First-principles data

Crystal	Symmetry	Method	m*_h,a [m_0]	Hole effective mass along c [m_0]	Hole effective mass along the b axis [m_0]
orthorhombic KNaTe	No. 62	r2SCAN+rVV10	0.83	2.2	3.2